- Ag3Ge2Si3P6 (I-43m): r2SCAN+rVV10 modulus of rigidity 45 GPa, Young's modulus (Y) 115 GPa
- TaW3 (P2/m): r²SCAN relative increase in electrical resistivity with temperature at 300 K 0.37 % per K, volume resistivity at 77 K 0.62 uOhm cm, electrical resistivity ρ at 300 K of a 8 nm wire oriented along the most favourable of the three axes 12 uOhm cm, current-weighted electron mean free path at 300 K 27 nm, Drude relaxation time at 300 K 27 fs, electron thermal conductivity k$_e$ at 300 K (WF law) 160 W m⁻¹ K⁻¹
- TlCu$_3$S$_2$ (C2/m): GGA-PBEsol calculated electronic band gap 0.32 eV
- Li$_2$MgMn$_3$GeAs$_2$ (001) (Cmme): r²SCAN surface ionization potential (IP) 3.39 eV
- K$_3$RuO$_4$F (I4/mcm): r²SCAN Ru-site V$_{zz}$ -3.63 ×10²¹ V/m², Ru-site field-gradient asymmetry parameter 0.00, magnitude of the Ru quadrupole coupling constant 40.3 MHz, highest NQR transition frequency for Ru 12.1 MHz, O-site V$_{zz}$ 9.19 ×10²¹ V/m², O-site field-gradient asymmetry parameter 0.11
- Ca$_4$MnFeN$_4$ (Cm): SOGGA (remark: not the ground state) formation enthalpy -0.81 eV atom⁻¹
- Ba$_2$InGaO$_5$ (Cmc2$_1$): r²SCAN C44 42.3 GPa, C55 42.8 GPa, C66 48.6 GPa
- CsEu(SeO4)2 (R-3): HSE calculated electronic band gap 3.36 eV
- LaY$_2$Pd$_2$AgIn$_3$ (Amm2): r²SCAN D(E$_F$) 0.57 per eV per atom
- Ca2BiScO6 (P21/c): r²SCAN C46 -0.2 GPa
- spinel Zr$_3$N$_4$: r²SCAN C11 305 GPa, C12 171 GPa, C44 111 GPa
- α-quartz SiO2 (P3221), Ga on Si's site next to interstitial Cu: r²SCAN metastable (0/−1) thermodynamic transition level above the valence band edge 6.45 eV
- SrCa4Au5 (P4/mmm): r²SCAN density of states at the Fermi level with spin-orbit coupling 0.65 per eV per atom
- La$_4$N$_2$S$_3$ (C2/c), +1.5% axial strain in the [010] direction: GGA-PBEsol lowest Γ-point phonon frequency excluding acoustic modes (imaginary reported as negative) 73.39 1/cm, ε$_∞$ (isotropic average) 7.292, n$_{avg}$ (long-wavelength limit, mean over directions) 2.700
- Tl2VBr5 (Cmcm): r2SCAN+U+rVV10 total magnetic moment per atom 0.00 μ_B/atom
- Ca$_2$NiPd$_3$Sn$_4$ (P$\bar{4}$m2): r²SCAN ε″ (interband, 3 eV) 4.8, ε″ (interband, 5 eV) 7.4
- Cs$_2$SnHgBr$_6$ (R$\bar{3}$): MACE-MPA-0+D3(BJ) (machine-learned potential) formation enthalpy -1.40 eV atom⁻¹
- CaPt$_3$Sn$_2$ (P6/mmm): r²SCAN average QTAIM charge of Ca 1.48 e, average QTAIM charge of Pt -0.93 e, average QTAIM charge of Sn 0.65 e
- RbAgO$_2$ (100) (Cmcm), thickness t = 11.6 Å: GGA-PBEsol surface energy σ 0.20 J m⁻²
- Nb$_2$Cr$_4$C$_3$ (Pmma): r²SCAN total magnetic moment per atom 0.00 μ_B/atom
- double perovskite Ca$_3$TeO$_6$, T = 300 K: r²SCAN lattice thermal conductivity along the a axis within a single 100 nm grain 2.5 W m⁻¹ K⁻¹, b-axis κ$_{ph}$ within one 100 nm crystallite 2.7 W m⁻¹ K⁻¹, c-axis lattice thermal conductivity of a single 100 nm grain 2.5 W m⁻¹ K⁻¹
- NbRuAu (Cmcm): r2SCAN+SOC density of states within about 0.2 eV of the Fermi energy 0.445 states/eV per atom
- TiSn$_9$O$_{20}$ (C2/m): HSE calculated electronic band gap 3.36 eV
- Ba2Mg2GeSi (P-6m2): HSE calculated lowest direct bandgap 0.35 eV, calculated band gap including spin-orbit coupling 0.22 eV, calculated direct band gap with SOC 0.30 eV